DFT results

1. CsNa(BF4)2 [R-3]: r²SCAN shifted to the HSE06 gap onset of direct absorption at 1 per μm 10.90 eV, calculated onset above band gap 0.69 eV, onset of direct absorption at 10 per μm 11.34 eV, direct absorption at 589 nm 0.00 per μm, efficiency of an ideal solar cell 0.5 μm thick by direct absorption 0.0 %
2. cubic YAgGe [F-43m]: r2SCAN rms displacement along one axis at 298 K (Y) 0.101 Å, rms displacement along one axis at 298 K (Ag) 0.107 Å, rms displacement along one axis at 298 K (Ge) 0.089 Å
3. Sc5SbTe4 [Immm]: r²SCAN+rVV10 electrons per atom (filled shells, Te 5s) 1.7, band centre from the Fermi level (filled shells, Te 5s) -12.92 eV, electrons per atom (filled shells, Te 5p) 4.7, band centre from the Fermi level (filled shells, Te 5p) -4.61 eV
4. cubic BaSr$_3$Au [Pm-3m]: r2SCAN (remark: metallic, and in good metals electrons carry most of the heat) bulk over shear modulus 1.83, longitudinal sound speed 2.81 km/s, transverse sound speed 1.58 km/s, mean sound speed 1.76 km/s, Debye temperature 143 K, minimum lattice thermal conductivity 0.25 W/(m K)
5. rhombohedral Ge$_3$Si$_3$N$_8$ [R3], (0001) biaxial strain, ε$_∥$ = +1.5%, ε$_⊥$ = 0: PBEsol (remark: without LO-TO splitting) highest zone-center phonon frequency 871 cm⁻¹
6. tetragonal Ni$_8$Al [I4/mmm], (001) facet, film 5.2 angstroms in thickness: HSE06 calculated band gap 0.0 eV
7. orthorhombic BaY$_2$Te$_4$ [Pnma], F substitutional on Te, Wyck. 4c, x/a = 0.37, y/b = 0.25, z/c = 0.53: r²SCAN+rVV10 with HSE06 band edges transition level above valence band (+1/0) 1.38 eV, transition level below conduction band (+1/0) 0.03 eV
8. fresnoite-type Ba$_2$TiGe$_2$O$_8$ [P4bm]: r2SCAN percent change of axes for 1 percent of volume (a) 0.19, percent change of axes for 1 percent of volume (c) 0.63
9. tetragonal Be(H$_2$PO$_2$)$_2$ [P4$_1$2$_1$2]: r²SCAN and r²SCAN+rVV10 refractive indices for light polarised (across c) 1.575, refractive indices for light polarised (along c) 1.557
10. ScMg2Au4Zn [R-3m]: r2SCAN resistivity times mean free path along worst axis 11.6 ×10⁻¹⁶ Ω m²
11. tetragonal Ti$_3$Al [I4/mmm]: r2SCAN mean Bader basin volume (Ti) 15.0 Å³, mean Bader basin volume (Al) 22.1 Å³
12. cubic Zr$_6$RuBr$_{15}$ [Im-3m]: r²SCAN+rVV10 site moments (Zr) 0.07 μB, site moments (Ru) -0.06 μB
13. tetragonal GaAlTeO$_6$ [P4$_2$nm]: r2SCAN (remark: signs depend on the cell's orientation) second-harmonic coefficient (d33) -0.58 pm/V, second-harmonic coefficient (d31) 0.34 pm/V
14. hexagonal Ti$_{10}$Ge$_3$As$_3$ [P-62m]: LDA density 6.34 g/cm³, energy above competing phases 4 meV/atom, states at Fermi level 0.76 per eV per atom
15. monoclinic Ba$_3$Au$_4$Zn$_2$ [C2/m]: r2SCAN plasma frequency 3.92 eV, rms Fermi velocity 4.81 ×10⁵ m/s, resistivity times mean free path 17.7 ×10⁻¹⁶ Ω m², lowest plasma frequency 3.36 eV, highest plasma frequency 4.25 eV, resistivity times mean free path along best axis 16.0 ×10⁻¹⁶ Ω m²
16. rhombohedral Zn$_5$S$_2$Se$_2$Te [R3m], -1.5% isotropic strain within the (10-10) plane: r2SCAN lattice constant c 48.27 Å, density 5.075 g/cm³, mean distance to the nearest neighbour 2.386 Å, shortest distance from Zn to its first shell of neighbours 2.299 Å, longest distance from Zn to its first shell of neighbours 2.609 Å, strain normal to the (10-10) plane 1.209 %
17. tetragonal Ta$_2$NbWCo$_8$ [P-4m2]: SevenNet-0 (machine-learned potential) elastic constant C44 67.05 GPa, Poisson's ratio (Hill average) 0.384, longitudinal speed of sound in a polycrystal 4.917 km/s, transverse speed of sound in a polycrystal 2.135 km/s, elastic Debye temperature 308.6 K
18. orthorhombic ScAl [Pbcm]: r2SCAN calculated band gap 0.0 eV
19. TlLa(SO4)2 [R-3m]: HSE06 calculated least direct gap 6.80 eV, calculated band gap with spin-orbit coupling 6.55 eV, calculated least direct gap with spin-orbit coupling 6.58 eV
20. orthorhombic InTiF$_5$ [Imm2]: PBEsol hole mass (harmonic mean over directions) 0.896 m_e, shear modulus (Hill average) 6.20 GPa, Young's modulus (Hill average) 17.39 GPa, Poisson's ratio (Hill average) 0.402, longitudinal speed of sound in a polycrystal 3.430 km/s
21. monoclinic K$_2$PbPuS$_4$ [P2/m]: r²SCAN+rVV10 calculated least direct gap 0.64 eV
22. orthorhombic RbCo$_2$Se$_3$ [Cmcm]: r2SCAN mean phonon frequency (Rb) 58 cm-1, mean phonon frequency (Co) 192 cm-1, mean phonon frequency (Se) 133 cm-1
23. monoclinic K$_2$UHfN$_4$ [P2/m]: HSE06 calculated least direct gap 2.30 eV, calculated band gap with spin-orbit coupling 2.12 eV, calculated least direct gap with spin-orbit coupling 2.23 eV
24. monoclinic RbTlZnI$_4$ [P2$_1$/m]: r²SCAN+rVV10 field gradient Vzz (Rb) -2.43 ×10²¹ V/m², field gradient's asymmetry (Rb) 0.40, quadrupole coupling size (Rb) 7.85 MHz, highest NQR line (Rb) 4.03 MHz, field gradient Vzz (Tl) -3.84 ×10²¹ V/m², field gradient's asymmetry (Tl) 0.08
25. LuPd2Si [Pnma]: r2SCAN field gradient Vzz (Lu) -9.05 ×10²¹ V/m², field gradient's asymmetry (Lu) 0.84, quadrupole coupling size (Lu) 764 MHz, highest NQR line (Lu) 151 MHz, field gradient Vzz (Pd) -5.50 ×10²¹ V/m², field gradient's asymmetry (Pd) 0.66
26. triclinic Ba$_2$Sr$_2$Ti$_2$Te$_3$Se$_5$ [P1]: HSE06 (remark: doubtful: the cell and its end members may not have kept one structure) energy of mixing from BaSrTiSe4 and BaSrTiTe4 in the P21/m structure 12.33 meV/atom
27. orthorhombic Ta$_2$O$_5$ [Cmmm], optimized from a Cmmm geometry: HSE06@PBE calculated band gap 4.0 eV [experiment: Ta2O5 (phase not stated): band gap 3.85 eV (crystalline)]
28. tetragonal Al$_2$TeS$_2$ [I4$_1$md]: AMSET without the carriers' screening of phonons (r²SCAN's bands fitted to HSE06's, with spin-orbit coupling) mobility of holes at 900 K by AMSET 1 cm²/(V s), peak power factor with holes at 900 K by AMSET 2.7 μW/(cm K²), Seebeck coefficient with 10¹⁹ holes per cm³ at 900 K by AMSET 602 μV/K, peak figure of merit with holes at 900 K for an assumed lattice 0.23, mobility of holes at 900 K by AMSET along the second-best axis 1 cm²/(V s), rate at which polar phonons scatter holes in the pure crystal at 900 K 472.7 per ps
29. rhombohedral GdB$_3$O$_6$ [R3]: HSE06 calculated band gap 6.7 eV
30. tetragonal RbMnP [P4/nmm]: r²SCAN+rVV10 and HSE06 highest polar longitudinal frequency 318 cm-1
31. Mg3Pd3AgZn2 [P-62m]: r2SCAN interband ε2 (0.5 eV) 54, interband ε2 (0.75 eV) 65, interband ε2 (1 eV) 35, interband ε2 (1.25 eV) 18, interband ε2 (1.5 eV) 14, interband ε2 (2 eV) 15
32. monoclinic MnFeRuGa [Cm]: r2SCAN states at the Fermi level per eV per atom of its element (Mn 3d) 0.26, states at the Fermi level per eV per atom of its element (Fe 3d) 0.62, states at the Fermi level per eV per atom of its element (Ru 4d) 0.49, states at the Fermi level per eV per atom of its element (Ga 4s) 0.017, states at the Fermi level per eV per atom of its element (Ga 4p) 0.16